r2SCAN+rVV10 gives Ag2In2S5Zn [C2221, No. 20] a bulk modulus B0 of 66 GPa.
DFT-r2SCAN gives Co2Ni [P-3m1, No. 164] a bulk modulus B0 of 225 GPa.
DFT-r2SCAN predicts that silver chromium thiophosphate (AgCrP2S6) [P312, No. 149] has a bulk modulus B0 of 52 GPa.
DFT-r2SCAN predicts that La2OSeF2 [R-3m] has a bulk modulus B0 of 98 GPa.